{"formula": "CaAu₂Zn", "sg": "#166", "xc": "r²SCAN", "E_above_hull [meV/atom]": 50, "E_coh [eV atom⁻¹]": 3.19, "DOS(EF) [per eV per atom]": 0.38, "γ_band [mJ/(mol K²)]": 3.64, "mass per unit volume [g/cm³]": 9.78, "ΔEf with SOC [eV atom⁻¹]": -0.595}
{"formula": "La₄CoIn", "sg": "#12", "xc": "r²SCAN", "E_above_hull [meV/atom]": 29, "E_coh [eV atom⁻¹]": 4.07, "DOS(EF) [per eV per atom]": 0.85, "γ_band [mJ/(mol K²)]": 12.00, "mass per unit volume [g/cm³]": 6.72}
{"formula": "a-SiZrOxNy (Si:Zr = 91:9, O:N = 50:50)", "xc": "r2SCAN+rVV10", "remark": "a learned potential made the glass", "vibrational entropy (300 K) [k_B per atom]": 1.47, "zero-point energy [meV/atom]": 105}
{"formula": "Sr₂MgPtO₆", "sg": "#225", "xc": "r²SCAN", "E_above_hull [meV/atom]": 1, "E_coh [eV atom⁻¹]": 4.91, "DOS(EF) [per eV per atom]": 0.32, "γ_band [mJ/(mol K²)]": 7.6, "mass per unit volume [g/cm³]": 6.63, "ΔEf with SOC [eV atom⁻¹]": -2.126}
{"formula": "NaReBr6", "sg": "C2/m", "xc": "r2SCAN+rVV10", "E_above_hull [meV/atom]": 45, "E_coh [eV atom⁻¹]": 2.92, "DOS(EF) [per eV per atom]": 0.46, "γ_band [mJ/(mol K²)]": 8.72, "mass per unit volume [g/cm³]": 4.90, "ΔEf with SOC [eV atom⁻¹]": -0.669}
{"formula": "Mg2Co3Ga", "sg": "P63/mmc", "case": "(10-10) surface, 8.4 Å film", "xc": "PBEsol+DMFT", "electronic heat capacity coefficient [mJ/(mol K²)]": 85.44}
{"formula": "Ba₈Pt₅", "sg": "#38", "xc": "r²SCAN", "E_above_hull [meV/atom]": 47, "E_coh [eV atom⁻¹]": 4.17, "DOS(EF) [per eV per atom]": 0.45, "γ_band [mJ/(mol K²)]": 13.7, "mass per unit volume [g/cm³]": 7.56, "ΔEf with SOC [eV atom⁻¹]": -0.675}
{"formula": "Zn₃InAlO₆", "sg": "#160", "xc": "first-order quasi-harmonic phonons in HSE06 (with r2SCAN's k-mesh correction)", "HSE06-calculated bulk modulus in the Reuss approximation at T = 300 K [GPa]": 162.7, "coefficient of linear thermal expansion αL at 300 K, averaged over directions (HSE06 hybrid functional) [ppm/K]": 5.5, "HSE06 Grüneisen parameter γ at 300 K": 0.99, "isobaric molar heat capacity at 300 K using the HSE06 hybrid functional [J/(mol K)]": 211, "HSE06 thermal pressure coefficient at 300 K [MPa/K]": 2.71, "quasi-harmonic atomic volume at 300 K (HSE06) [Å³ per atom]": 11.59}
{"formula": "Ta₂AlC MAX phase", "sg": "#194", "xc": "r²SCAN", "vibrational entropy at 50 K [J/(mol K)]": 5.6, "vibrational entropy at 100 K [J/(mol K)]": 26.0, "vibrational entropy at 200 K [J/(mol K)]": 64.8, "vibrational entropy at 298 K [J/(mol K)]": 94.8, "vibrational entropy at 600 K [J/(mol K)]": 156.4, "vibrational entropy at 1000 K [J/(mol K)]": 205.2}
{"formula": "Ga5P3As2", "sg": "Imm2", "xc": "r²SCAN", "lowest zone-centre optic mode frequency (negative when imaginary) [cm⁻¹]": 70.71, "coefficient of linear expansion at 300 K averaged over the three principal axes [ppm/K]": 5.162, "heat-capacity-weighted average of the mode Grüneisen parameters at 300 K": 0.727, "heat capacity at 300 K under constant pressure [J/(mol K)]": 223.8, "entropy at 298.15 K [J/(mol K)]": 283.4}
{"formula": "SrSnTe2", "sg": "R-3m", "xc": "r2SCAN+rVV10", "vibrational entropy at 50 K [J/(mol K)]": 40.0, "vibrational entropy at 100 K [J/(mol K)]": 92.8, "vibrational entropy at 200 K [J/(mol K)]": 156.8, "vibrational entropy at 298 K [J/(mol K)]": 195.6, "vibrational entropy at 600 K [J/(mol K)]": 264.8, "vibrational entropy at 1000 K [J/(mol K)]": 315.6}
{"formula": "Cu₁₅Zn₄In", "sg": "#123", "xc": "r²SCAN", "E_above_hull [meV/atom]": 15, "E_coh [eV atom⁻¹]": 3.39, "DOS(EF) [per eV per atom]": 0.27, "γ_band [mJ/(mol K²)]": 12.6, "mass per unit volume [g/cm³]": 8.98}
{"formula": "Rb3Ag2CrF9", "sg": "P-3m1", "xc": "r2SCAN+U", "E_above_hull [meV/atom]": 17, "DOS(EF) [per eV per atom]": 0.19, "γ_band [mJ/(mol K²)]": 6.8, "mass per unit volume [g/cm³]": 4.77}
{"formula": "NiPt₂Cu", "sg": "#166", "xc": "r²SCAN", "E_above_hull [meV/atom]": 25, "E_coh [eV atom⁻¹]": 5.11, "DOS(EF) [per eV per atom]": 0.69, "γ_band [mJ/(mol K²)]": 6.44, "mass per unit volume [g/cm³]": 15.74, "ΔEf with SOC [eV atom⁻¹]": -0.124}
{"formula": "La₆RhP₂S₃", "sg": "#12", "xc": "r2SCAN+rVV10", "E_above_hull [meV/atom]": 56, "E_coh [eV atom⁻¹]": 5.91, "DOS(EF) [per eV per atom]": 0.43, "γ_band [mJ/(mol K²)]": 12.1, "mass per unit volume [g/cm³]": 5.75}
{"formula": "V₄C₂As₃P", "sg": "#6", "xc": "PBEsol+DMFT", "electronic heat capacity coefficient [mJ/(mol K²)]": 18.64}
{"formula": "Y₂NiAlSi", "sg": "#44", "xc": "r²SCAN", "E_above_hull [meV/atom]": 110, "E_coh [eV atom⁻¹]": 4.88, "DOS(EF) [per eV per atom]": 0.57, "γ_band [mJ/(mol K²)]": 6.75, "mass per unit volume [g/cm³]": 4.91}
{"formula": "Ag3Sn", "xc": "r²SCAN", "ΔV/V on formation from the elements [%]": -5.20, "formation enthalpy [kJ/mol]": -5.16, "energy relative to the lowest-energy decomposition products [kJ/mol]": -5.2, "E [GPa]": 72.1, "bulk modulus (K) [GPa]": 89, "shear modulus [GPa]": 26}
{"formula": "Sc₄PtNi₂Al", "sg": "#166", "xc": "PBEsol+DMFT", "electronic heat capacity coefficient [mJ/(mol K²)]": 15.352}
{"formula": "YCN₂F", "sg": "#63", "xc": "r²SCAN", "lowest zone-centre optic mode frequency (negative when imaginary) [cm⁻¹]": 132.1, "coefficient of linear expansion at 300 K averaged over the three principal axes [ppm/K]": 9.841, "heat-capacity-weighted average of the mode Grüneisen parameters at 300 K": 1.038, "heat capacity at 300 K under constant pressure [J/(mol K)]": 88.45, "entropy at 298.15 K [J/(mol K)]": 88.45}
{"formula": "HfNb₃Co₈", "sg": "#160", "xc": "r²SCAN", "E_above_hull [meV/atom]": 42, "E_coh [eV atom⁻¹]": 5.40, "DOS(EF) [per eV per atom]": 0.70, "γ_band [mJ/(mol K²)]": 19.9, "mass per unit volume [g/cm³]": 9.78, "ΔEf with SOC [eV atom⁻¹]": -0.109}
{"formula": "HfRh₂Cu", "sg": "#225", "xc": "PBEsol+DMFT", "electronic heat capacity coefficient [mJ/(mol K²)]": 7.588}
{"formula": "HfMoCN", "sg": "Pmn21", "xc": "PBEsol+DMFT", "electronic heat capacity coefficient [mJ/(mol K²)]": 6.220}
{"formula": "CoPtAl6", "sg": "Cm", "xc": "PBEsol+DMFT", "electronic heat capacity coefficient [mJ/(mol K²)]": 17.376}
{"formula": "Sr₂ZnPtO₆", "sg": "#148", "xc": "r²SCAN", "isochoric heat capacity CV at T = 50 K [J/(mol K)]": 48, "isochoric heat capacity CV at T = 100 K [J/(mol K)]": 109, "isochoric heat capacity CV at T = 200 K [J/(mol K)]": 177, "isochoric heat capacity CV at T = 298 K [J/(mol K)]": 208, "isochoric heat capacity CV at T = 600 K [J/(mol K)]": 237, "isochoric heat capacity CV at T = 1000 K [J/(mol K)]": 245}
{"formula": "CaNi₂SiH", "sg": "#63", "xc": "PBEsol+DMFT at 600 K with a fixed double counting", "relative DMFT spectral weight of the magnetic ions at the poorer gap edge (taken as 0 for no gap or a gap set by a wide band) [%]": 0.00, "electronic heat capacity coefficient by DMFT [mJ/(mol K²)]": 4.5}
{"formula": "HfTaMn₂", "sg": "#123", "xc": "PBEsol+DMFT", "electronic heat capacity coefficient [mJ/(mol K²)]": 11.540}
{"formula": "ZnRhTe", "sg": "#216", "case": "biaxially strained by +2.4% in the (110) plane", "xc": "PBEsol+DMFT", "electronic heat capacity coefficient [mJ/(mol K²)]": 3.423}
{"formula": "Co₅GaAl₂B₂", "sg": "#127", "xc": "r²SCAN", "E_above_hull [meV/atom]": 18, "E_coh [eV atom⁻¹]": 4.95, "DOS(EF) [per eV per atom]": 0.15, "γ_band [mJ/(mol K²)]": 3.6, "mass per unit volume [g/cm³]": 7.28}
{"formula": "ScV2Fe9", "sg": "R-3m", "xc": "r²SCAN", "E_above_hull [meV/atom]": 100, "E_coh [eV atom⁻¹]": 4.63, "DOS(EF) [per eV per atom]": 0.57, "γ_band [mJ/(mol K²)]": 16.1, "mass per unit volume [g/cm³]": 6.76}
{"formula": "Nb₂WAu₂", "sg": "#139", "xc": "PBEsol+DMFT", "electronic heat capacity coefficient [mJ/(mol K²)]": 6.740}
{"formula": "BaMg₂Ga₃", "sg": "#63", "xc": "r²SCAN", "E_above_hull [meV/atom]": 65, "E_coh [eV atom⁻¹]": 2.65, "DOS(EF) [per eV per atom]": 0.38, "γ_band [mJ/(mol K²)]": 5.40, "mass per unit volume [g/cm³]": 4.48}